Calculated properties

Ca₃GaN₃ (#176) / r2SCAN + spin-orbit coupling / spin splitting of the valence band: 0.00 meV / linear spin-splitting coefficient for holes: 0.00 eV Å / energy separation of the spin-split conduction bands: 0.00 meV / linear spin-splitting coefficient of the conduction band: 0.00 eV Å
Rb₃TlF₆ (#139) / r2SCAN + spin-orbit coupling / spin splitting of the valence band: 0.00 meV / linear spin-splitting coefficient for holes: 0.00 eV Å / energy separation of the spin-split conduction bands: 0.00 meV / linear spin-splitting coefficient of the conduction band: 0.00 eV Å